Computed values

Compound & Space group & Functional & Result \\
\hline
MnBe2 & P6_3/mmc, hexagonal & r2SCAN meta-GGA & unit cell volume (Z = 4) 112.1 Å³ \\
AgAlSiO4 & I-4, tetragonal & DFT (PBEsol) & unit cell volume 186.0 Å³; number of formula units Z 2 \\
Na2LiAlH6 & Fm-3m & DFT (PBEsol) & volume of the conventional unit cell (Z = 4) 386.8 Å³; volume per atom 9.670 Å³ \\
P4SO6 & P2_1/c, monoclinic & rVV10 & cell volume V 709.0 Å³; number of formula units Z 4; volume per atom 16.11 Å³ \\
Li4RuIrO6 & C2, monoclinic & DFT (PBE) & volume of the unit cell 221.1 Å³; number of formula units Z 2; volume per atom 9.214 Å³ \\
AgLa2Y & P4mm, tetragonal & DFT (PBEsol) & unit-cell volume (Z = 1) 115.1 Å³; volume per atom 28.79 Å³ \\
Ti4RuRh3 & P4/mmm, tetragonal & r2SCAN meta-GGA & volume of the conventional unit cell (Z = 1) 117.2 Å³ \\
PrPd2P2 & I4/mmm & r2SCAN meta-GGA & unit cell volume 173.2 Å³; number of atoms in the cell 10 \\
Ti2AuGa & P4/mmm, tetragonal & r2SCAN meta-GGA & conventional cell volume (Z = 1) 65.08 Å³ \\
ZrMo2Se8 & P-3m1, trigonal & rev-vdW-DF2 & cell volume V (Z = 1) 318.3 Å³; volume per atom 28.93 Å³ \\
Y4GaN5 & P1 & r2SCAN meta-GGA & unit-cell volume (10 atoms) 142.8 Å³; volume per atom 14.28 Å³ \\
AgCuS & Cmcm & MACE-MPA-0+D3(BJ) (machine-learned potential) & cell volume 215.3 Å³; number of atoms in the cell 12 \\